First-principles data

- SrPd3Al2 in P6/mmm, No. 191, (10-11) face, terminated by a half-occupied layer of Al, with Pd beneath: r²SCAN E_vac − EF 4.20 eV
- Mn3As2 in C2/m, No. 12, (20-1) face, Mn-terminated, with MnAs beneath: r²SCAN E_vac − EF 3.45 eV
- Sc8AgGa2 in C2/m, No. 12, (110) face, film thickness 4.4 Å: PBEsol E_vac − EF 3.16 eV
- Ta3In, (110) thin film, slab thickness of about 7 Å: r²SCAN E_vac − EF 4.74 eV
- Ba2Mg15Al2 in C2/m, No. 12, (110) face: r2SCAN+rVV10 E_vac − EF 3.38 eV
- ZrTiNbN3 in I4mm, No. 107, (110) face, film thickness 8.8 Å: PBEsol E_vac − EF 2.73 eV
- PtPd5GeSi2 in Amm2, No. 38, (010) face, film thickness 22.3 Å: PBEsol E_vac − EF 4.78 eV
- NaSc3Se4 in P63/mmc, (0001) surface: r²SCAN E_vac − EF 1.47 eV